Calculated properties

When Ca2PtO4(010) surface [Pbam] (terminated by O over Pt, from the bulk band edges) is calculated with r²SCAN, the surface EA is 4.5 eV.
We ran MS0 on Fr2Pd3Te4(110) surface [Fmmm] (6.0 Å thick) and found that its surface EA is 3.1 eV.
We ran HSE on the (011) surface of K3GaTe3 [P21/c] (ending in Te over K and Ga, from the bulk band edges) and found that its surface EA is 2.8 eV.
When the (001) surface of RbSn2Br5 [I4/mcm] (ending in half a plane of Rb over 2 Br, from the bulk band edges) is calculated with r2SCAN+rVV10, the surface EA is 2.5 eV.